When Sc2C (P-3m1) is calculated with rVV10, the unit cell volume (3 atoms) is 54.05 Å³.

We ran DFT (LDA) on Y4SnGeSe2 (P2/m) and found that its cell volume is 193.9 Å³ and its number of formula units Z is 1.